First-principles data

Calculations on AuSbSe [Cm] with r2SCAN+rVV10 yield a real permittivity ε′ at 633 nm of 2.5 and an imaginary part of the dielectric function at 633 nm of 24.
Calculations on RbKNaRhH₆ [No. 156] with r²SCAN yield a mean atomic volume of 17.1 Å^3/atom.
Calculations on TiVCr₂N₄ [No. 47] (external pressure of 2 GPa) with PBEsol (remark: doubtful) yield a reflectivity R(λ = 589 nm) of 55.94 %, an index of refraction at 589 nm of 2.190, an optical extinction coefficient at a wavelength of 589 nm of 3.115, an index of refraction at 193 nm of 2.292 and an optical extinction coefficient at a wavelength of 193 nm of 1.933.
Calculations on a vacant In site neighboring Se substituting for P in InP (indium(III) phosphide) with HSE06 (remark: Se_P–v_In can rearrange into a lower defect) yield a trap level Et − Ev (0/−1) of 0.43 eV, a trap depth Ec − Et (0/−1) of 0.92 eV, a trap level Et − Ev (−1/−2) of 0.70 eV and a trap depth Ec − Et (−1/−2) of 0.65 eV.
Calculations on FrBrCl [I4/mmm] with r2SCAN+rVV10 shifted to the HSE06 gap yield a calculated excess of the optical onset over the energy gap of 0.00 eV, a direct-transition absorption onset at α = 10 × 10⁴ cm⁻¹ of 3.31 eV, a linear absorption coefficient (direct transitions, 589 nm) of 0.00 per μm and a photovoltaic efficiency limit of a 0.5 μm film from direct optical transitions of 2.3 %.
With PBEsol, we obtain for the (110) surface of ScTiNi2 [P4/mmm] (6.4 Å film) an average DOS within approximately ±0.2 eV of the Fermi level of 0.763 states/eV per atom.
With PBEsol, we obtain for SrPdO₃ [No. 12] (+2% biaxial strain parallel to (010), zero out-of-plane strain) a static k value of 21.0.
With r2SCAN+rVV10, we obtain for BaSeS [Cccm] a mean Bader atomic volume of barium of 27.5 Å³, a mean Bader atomic volume of selenium of 35.1 Å³ and a mean Bader atomic volume of sulfur of 29.0 Å³.
Calculations on P6₃/mmc MnTe(101̄2) with a Pm3̄m CoGa(110) overlayer, fit 2 with r2SCAN+rVV10 yield a closest atomic contact across the interface of 2.43 Å and an interfacial dipole energy of 0.908 eV.
Calculations on C15b MgCu₄Sn with MACE-MPA-0 (machine-learned potential) yield a mean atomic volume of 14.9 Å^3/atom.
Calculations on Ta₂Ti₅ [No. 12] with SevenNet-0 (machine-learned potential) yield a bulk modulus of 126 GPa.
With HSE06, we obtain for Ce₂MnO₄ [No. 227] a calculated energy gap of 1.88 eV.
With PET-OMat-S (machine-learned potential), we obtain for LaAgZnGa₂ [No. 119] a min. optical phonon freq. at Γ (imag. as negative) of 54.20 cm-1.
With r2SCAN + spin-orbit coupling, we obtain for Cu₃CdTi₄O₁₂ [No. 204] a μ_orb of Cu (spins ∥ a) of 0.043 μB.
With HSE06, we obtain for EuGe2-type barium disilicide (uniaxially strained by -1.2% along [0001]) a min. optical phonon freq. at Γ (imag. as negative) of 143.6 cm-1.
Calculations on zinc-blende magnesium selenide with PBEsol yield an average lattice thermal conductivity at 300 K of 17.99 W m-1 K-1 and a directionally averaged lattice thermal conductivity at 300 K without isotope scattering of 19.27 W m-1 K-1.
Calculations on KV₆O₁₁ [No. 4] with r2SCAN+U yield a DOS effective mass md* of the conduction band of 3.2 m_e, an effective conduction band density of states (300 K) of 1.4e+20 cm^-3, an energy difference from the first conduction band to the next with the same spin of 0.00 eV, an energy separation to the opposite-spin conduction band minimum of 0.78 eV, a hole effective mass of 4.7 m_e and a hole DOS effective mass of 3.7 m_e.
With r2SCAN with HSE06 band edges, we obtain for N substituting for O in melilite-type Ba₂ZnGe₂O₇ (multiplicity 2, Wyckoff letter c, fractional position 0, 0.5, 0.84) a trap level Et − Ev (+3/+2) of 0.17 eV, a trap depth Ec − Et (+3/+2) of 4.87 eV, a trap level Et − Ev (0/−1) of 2.20 eV and a trap depth Ec − Et (0/−1) of 2.84 eV.
Calculations on Sc₅MnRh₆ [No. 71] with r²SCAN yield a local magnetic moment on Mn of 4.12 μB.
With PBEsol, we obtain for CaMg2Pd3 [P4/mmm] (on the lattice of CaMg2Ag3) (remark: without LO-TO splitting) a highest phonon wavenumber at q = 0 (without LO–TO splitting) of 239 cm-1.
With r2SCAN+D3(BJ), we obtain for an isolated sheet of CdAt₂ [No. 166] (number of layers: 4) a cleaving energy of 0.23 J m-2.
Calculations on a neutral vacant Pt site (12-fold site) in CaPt₅Sb [No. 2] (relative to the pure elements, supercell of 42 atoms) with r²SCAN yield a formation energy E_f of 0.43 eV.
With r2SCAN+rVV10 with HSE06 band edges, we obtain for single-layer GaSe in contact with NiTe₂ (remark: this method failed a lab check: a barrier's change between two contacts, against spectra) an Ec − EF at the interface of 1.17 eV and an EF − Ev at the interface of 1.82 eV.
Calculations on MoRh₄Pt₄ [No. 1] with r²SCAN yield a lightness (L*) of 90, a redness (a*) of 0.00, a CIELAB b* (+ yellow, − blue) of 2 and a chroma in the CIE L*a*b* colour space of 2.